Calculated properties

formula & space group & functional & result \\
\hline
H2S & Fmm2 & HSE06 hybrid DFT & volume of the unit cell 255.6 Å³; number of atoms in the cell 12; volume per atom 21.30 Å³ \\
SnGeSi₄ & C222, orthorhombic & GFN1-xTB (tight binding) & unit cell volume (Z = 4) 570.4 Å³ \\